Q: What does HSE06 give for interstitial Pt in amorphous Si3N4 (mean over sites) (remark: this method failed its lab check in oxides; a learned potential made the glass)?
A: The transition level above valence band (+2/0) is 0.88 eV and the transition level below conduction band (+2/0) is 3.33 eV.

Q: What does r2SCAN+rVV10 give for AgAuIn2Se4 (I-42m)?
A: The volume is 27.4 Å³/atom.

Q: What does r2SCAN give for the (010) surface plane of monoclinic Ba2Cu2HfS5 (C2/m) (3.9 Å thick layer)?
A: The surface electron affinity is 2.58 eV.

Task: estimate the GAM result for CaInGe (P63/mmc).
Answer: energy of formation -0.09 eV/atom

Task: estimate the r2SCAN result for SrRu4Sb12 (Im-3).
Answer: states at the Fermi level per eV per atom of its element (Sr 4d) 0.088, states at the Fermi level per eV per atom of its element (Ru 4d) 0.71, states at the Fermi level per eV per atom of its element (Sb 5s) 0.008 and states at the Fermi level per eV per atom of its element (Sb 5p) 0.34

Q: What does r2SCAN+rVV10 give for monoclinic LiBiI4 (P2/m)?
A: The calculated least direct gap with spin-orbit coupling is 1.34 eV.

Q: What does HSE06 give for LuSc2S4 (C2/m)?
A: The calculated band gap is 0.00 eV.

Q: What does r2SCAN+SOC give for conduction electrons in trigonal Bi2Sn2Se5 (P-3m1) (remark: The undoped crystal's own electrons and holes change the coefficient by 10 μV/K or more up to 10¹⁹ per cm³ at 300 K, up to 10²⁰ at 600 K and up to 10²⁰ at 900 K, and the second set's often at heavier doping and lower temperature too. Those values, of which some even have their sign reversed, hang on the gap, and on giving electrons and holes the same relaxation time. r2SCAN usually makes a gap too narrow. HSE06 gives these bands a gap of 0.14 eV)?
A: The Seebeck coefficient at 600 K (doping 1e+18 per cm³) is 114 μV/K, the Seebeck coefficient at 600 K (doping 1e+19 per cm³) is 83 μV/K and the Seebeck coefficient at 600 K (doping 1e+20 per cm³) is -91 μV/K.

Task: estimate the r2SCAN result for monoclinic Ba4Ag2Au5 (P2/m).
Answer: states at the Fermi level per eV per atom of its element (Ba 5d) 0.41, states at the Fermi level per eV per atom of its element (Ag 4d) 0.019 and states at the Fermi level per eV per atom of its element (Au 5d) 0.023

Task: estimate the PET-OMat-S (machine-learned potential) result for W6AgSe8 (R-3).
Answer: bulk modulus 59 GPa

Q: What does r2SCAN+rVV10 give for PrRhIn4 (Pmma)?
A: The volume is 22.8 Å³/atom.

Task: estimate the r2SCAN+rVV10 result for monoclinic Sr2PdAs2 (C2/m).
Answer: calculated band gap 0.00 eV